- La3PtCl3 (I4132): r2SCAN+rVV10 total spin moment per formula unit 0.00 μB
- LiBiSb2 (P4/mmm): PBEsol magnetic moment per formula unit 0.00 μB
- CsInF3 (Fm-3m): r2SCAN+rVV10 total magnetization 0.00 μB per formula unit
- CdMnTe2 (R3m): rSCAN (remark: not the ground state) total spin moment 5.0 μB/formula unit
- fergusonite GdNbO4: r2SCAN magnetic moment 0.00 μB per formula unit
- ScZr3N3 (Cm): PBEsol total magnetic moment 0.00 μB per formula unit
- Zr2N2S (P63/mmc): r2SCANh net moment 0.00 μB/formula unit
- Li4(SO4)S (P-42m): LDA net magnetic moment 0.00 μB per formula unit
- LaAlSn (P-6m2): r2SCAN magnetic moment per formula unit 0.00 μB
- KTiSe2 (C2/c): LAK (remark: another spin order may be lower) total spin moment 1.0 μB per formula unit
- TiSn2O4 (P42/mbc): r2SCAN net moment m per formula unit 0.00 μ_B
- WReS4 (P-6m2): PBEsol net magnetic moment 0.00 μB/formula unit